At the r2SCAN meta-GGA level, V6IrSi (No. 200) shows a bulk modulus B of 230 GPa.
According to r2SCAN meta-GGA, ThCr2Si2-type BaRh2As2 has a thermal pressure slope ∂Pth/∂T along a at 300 K of 4.0 MPa/K, a b-axis thermal pressure coefficient at 300 K of 4.0 MPa/K and a thermal pressure coefficient along the c axis at 300 K of 2.1 MPa/K.
At the r²SCAN+rVV10 level, ilmenite-type TiSnO3 shows a V/N of 15.2 A^3/atom.
At the r²SCAN+U level, Ra4AcMn3O12 (R-3m) shows a net magnetization of 0.40 μ_B/atom.
According to r2SCAN meta-GGA, Cu2MnSiSe4 (No. 31) has an energy above the hull (EAH) of 3 meV per atom, an E_coh per atom of 3.74 eV/atom and a mass density of 5.03 g/cc.
According to r2SCAN meta-GGA, Dy2SnS5 (Pbam) (at 300 K) has a median MFP of heat-carrying phonons of 33 nm, a κ-weighted median phonon speed of 2.5 km/s and a median τph (heat carriers) of 13 ps.
According to r2SCAN meta-GGA, Ca2MgAu4Sn3 (P-4m2) has a computed band-gap energy of 0.00 eV.
At the r2SCAN meta-GGA level, La2RhPt3As4 (No. 115) shows an electric field gradient Vzz at La of -1.09 ×10²¹ V/m², a La quadrupolar asymmetry parameter ηQ of 0.10, an absolute value of the nuclear quadrupole coupling constant of lanthanum of 5.41 MHz, a highest La NQR frequency of 1.16 MHz, an electric field gradient Vzz at Rh of -2.04 ×10²¹ V/m² and a Rh quadrupolar asymmetry parameter ηQ of 0.00.
At the sX-LDA level, NaBaVF6 (No. 149) (+0.5% biaxial strain parallel to (0001)) shows a net magnetization of 0.22 μ_B/atom.
At the GGA-PBEsol level, Pb3Zn4S5Se2 (R3m) shows a formation energy per atom of -0.53 eV/atom.
At the r2SCAN meta-GGA level, amorphous Ta45Si30Hf25 oxide (remark: a learned potential made the glass) shows a static k value of 12.289.
According to r2SCAN meta-GGA, ScHf2CuAu2Zn3 (No. 38) has an ε″ (interband, 0.5 eV) of 39, an ε″ (interband, 0.75 eV) of 38, an ε″ (interband, 1 eV) of 29, an ε″ (interband, 1.25 eV) of 28, an ε″ (interband, 1.5 eV) of 30 and an ε″ (interband, 2 eV) of 24.
At the r2SCAN meta-GGA level, La3ZnIn2 (No. 164) shows a volume-normalized absorption cross section of a small nanosphere in water (400–700 nm) of 18 μm²/μm³ and a volume-normalized absorption cross section of a small nanosphere in water (700–1350 nm) of 4.4 μm²/μm³.
According to r2SCAN meta-GGA, LaMg3Ru (No. 11) has a L* of 80, a CIE 1976 a* coordinate of 2, a yellowness (b*) of 0.00 and a C*ab of 2.
According to r2SCAN meta-GGA, Rb2BaI4 (No. 122) has a bulk modulus B of 15 GPa.
At the HSE06 hybrid DFT level, a neutral Ga vacancy (site 2 of 3) in Ga3BN2As2 (Cm) (32-atom cell, from the pure elements) (remark: doubtful: it includes the strain energy of another functional's geometry) shows an E_form of 3.16 eV.
According to r2SCAN meta-GGA, ScCuAu2 (No. 59) has a N(EF) including spin-orbit coupling of 0.42 per eV per atom.
At the r2SCAN meta-GGA level, La2NiSn3 (No. 8) shows a free-carrier plasma frequency of 1.67 eV, a Fermi velocity vF (rms) of 2.65 ×10⁵ m/s, an interconnect figure of merit ρλ of 50.3 ×10⁻¹⁶ Ω m², a smallest intraband plasma frequency of 1.42 eV, a largest principal value of ωp of 1.94 eV and a product of bulk resistivity and mean free path (ρ0λ) along the optimal axis of 39.7 ×10⁻¹⁶ Ω m².
According to r2SCAN meta-GGA, Pt4Si (No. 139) has a formation energy per atom of -0.48 eV/atom.
At the PBE0 level, the (O_N–V_B) defect complex in zinc-blende BN shows a (0/+) donor level above the valence band of 1.01 eV, a (-/0) acceptor level above the valence band of 2.59 eV and a (2-/-) double acceptor level above the valence band of 3.27 eV.
At the r²SCAN+rVV10 with HSE06 band edges level, the Cmc2_1 disilicon dinitride oxide (110)/Pm-3m Ca3BiN(110) heterojunction shows a valence band offset ΔEv (positive if lower in Ca3BiN) of -3.94 eV and a conduction band offset ΔEc (positive if lower in Ca3BiN) of 2.00 eV.
According to r²SCAN+rVV10, Hg2SiF6 (No. 2) has an electron effective mass of 2.10 m_e.
According to r²SCAN+rVV10, hexagonal GeSb4Te7 has a net magnetization of 0.00 μ_B/atom.
According to r2SCAN meta-GGA, the (211) surface plane of La5Ru3Al2 (No. 199) (terminated by 2 La over La and, on the other side, terminated by La over La and LaAl) has a mean surface energy γ of 0.98 J/m^2 and an isotropic part of the mean tensile surface stress of 0.9 N/m.
At the r2SCAN meta-GGA level, ScZn11Ga (No. 12) shows a Sc 3d partial density of states at the Fermi level per eV per Sc atom of 0.74, a Zn 3d partial density of states at the Fermi level per eV per Zn atom of 0.006, a Ga 4s partial density of states at the Fermi level per eV per Ga atom of 0.036 and a Ga 4p partial density of states at the Fermi level per eV per Ga atom of 0.24.
According to r2SCAN meta-GGA, a film of largely disordered MoSr on a-HfSiO4, with 2 O/nm² at the interface (remark: a learned potential made the glass; this method failed its lab check) has a gate electrode EWF of 3.523 eV.
At the r2SCAN meta-GGA level, Ta4SiC2As (No. 187) shows a DOS(EF) of 0.23 per eV per atom.
At the r2SCAN meta-GGA level, Al4C2SeS (No. 4) shows a mass density of 3.19 g/cc, an E_compound − E_competing phases of -9 meV per atom and an E_coh per atom of 5.04 eV/atom.
According to r2SCAN meta-GGA, SrLa2H8 (No. 71) has a V/N of 12.2 A^3/atom.
At the r²SCAN+rVV10 level, Tl2CeNp2S6 (C2/m) shows a VB effective density of states at 300 K of 3.9e+20 cm⁻³, a splitting between the top valence band and the next same-spin band of 0.00 eV and a depth of the opposite-spin valence-band top below the VBM of 1.05 eV.
According to r2SCAN meta-GGA, Hf4Os3Zn (No. 166) has a V/N of 17.3 A^3/atom.
According to r2SCAN meta-GGA, Sc4Co2Rh (No. 166) has a Sc 3d partial density of states at the Fermi level per eV per Sc atom of 0.34, a Co 3d partial density of states at the Fermi level per eV per Co atom of 0.17 and a Rh 4d partial density of states at the Fermi level per eV per Rh atom of 0.058.